When BaMn2P2 (I4/mmm) is calculated with PBE+U (remark: in its own antiferromagnetic order), the total magnetic moment per formula unit is 0.00 μB.
When K3Rh6Ge2Sb4 (I4/mmm, #139) is calculated with DFT-PBEsol, the total magnetic moment is 0.00 μB per formula unit.
We ran MS-B86bl on Mg4HfZrFe2Rh8 (I4/mmm, #139) (remark: another spin order may be lower) and found that its magnetic moment per formula unit is 8.65 μB.
When rutile MoO2 (P42/mnm) is calculated with revPBE, the net magnetic moment is 2.00 μB per formula unit.
When MnTe2 (P63/mmc) is calculated with r2SCAN+rVV10 (remark: not the ground state), the total magnetization is 3.18 μB per formula unit.
When Ti6CrCo5 (Cmmm, #65) is calculated with DFT-r2SCAN, the net magnetic moment is 3.02 μB/formula unit.
When VMoCo8 (P4/m, #83) is calculated with BLYP (remark: doubtful; another spin order may be lower), the magnetic moment per formula unit is 8.28 μB.
We ran r2SCAN+rVV10 on Sc4SnSe3 (I4/mmm) and found that its total magnetization per formula unit is 0.00 Bohr magnetons.
We ran DFT-PBEsol on CdCuO2 (Pmc21) (remark: another spin order may be lower) and found that its total magnetic moment is 0.97 μB/formula unit.
When La3PdCl3 (I4_132, #214) is calculated with r2SCAN+rVV10, the total spin moment is 0.00 μB/formula unit.
When YScO2(O2) (Cm) is calculated with DFT-r2SCAN, the total spin moment is 0.00 μB/formula unit.
When γ-MnO2 (C2/m) is calculated with r2SCAN+U, the total spin moment is 1.00 μB per formula unit.
When Fe8Al (R-3, #148) is calculated with DFT-r2SCAN, the magnetic moment is 20.18 μB per formula unit.
We ran DFT-HSE06 on B20 CrGe (P213) (remark: doubtful: the cell isn't fully relaxed; other calculations of this phase find no net moment) and found that its net magnetic moment is 3.02 μB per formula unit.
When Mg2TiB6 (P6/mmm, #191) is calculated with DFT-r2SCAN, the net magnetic moment is 0.00 μB per formula unit.
We ran r2SCAN+U on pyrochlore manganese pyroantimonate and found that its magnetic moment per formula unit is 0.00 μB.
We ran DFT-HSE06 on Li16Fe8AlB7O32 (C2, #5) and found that its net moment is 0.00 μB/formula unit.
When K4TeS2 (R-3m) is calculated with r2SCAN+rVV10, the net magnetic moment is 0.00 μB/formula unit.
When Mn6AlGa (P4/mmm, #123) is calculated with WC (remark: other calculations of this phase find no net moment), the net magnetic moment is 5.76 μB per formula unit.
We ran r2SCAN+rVV10 on Li3Tb5Te8 (R-3m, #166) (remark: 4f moments left out) and found that its net moment per formula unit is 0.00 μB.
We ran DFT-PBEsol on tetrataenite (NiFe) and found that its net moment is 3.26 μB/formula unit.
We ran DFT-r2SCAN on Ti6SnSb (Amm2, #38) and found that its total magnetization per formula unit is 0.00 Bohr magnetons.
We ran DFT-r2SCAN on LiZnF3 (R3c, #161) and found that its total spin moment is 0.00 μB/formula unit.
When MgMo2O7 (Pa-3) is calculated with DFT-r2SCAN, the net moment is 0.00 μB/formula unit.
We ran r2SCAN+U on LiCoMnO4 (Imma, #74) and found that its total magnetic moment per formula unit is 0.00 μB.
When Hf2TiVO8 (Pmm2, #25) is calculated with DFT-HSE06 (remark: another spin order may be lower), the total spin moment per formula unit is 1.00 μB.
We ran DFT (LDA) on Cu6RuPdN2 (P4/mmm) (remark: another spin order may be lower) and found that its total spin moment per formula unit is 1.49 μB.
We ran DFT-r2SCAN on SrAu5Hg (I-4m2, #119) and found that its total magnetic moment per formula unit is 0.00 μB.
When iron dioxide (P2_1/c, #14) is calculated with r2SCAN+U, the total magnetization is 0.00 μB per formula unit.
When In4Sb3Se (I-42m, #121) is calculated with r2SCAN+rVV10, the total magnetization per formula unit is 0.00 Bohr magnetons.
We ran DFT-PBE on Cr2PCl (R3m, #160) (remark: another spin order may be lower) and found that its total magnetic moment is 8.0 μB/formula unit.
When Ti3VN5 (Cm) is calculated with DFT-PBEsol, the total spin moment is 0.00 μB/formula unit.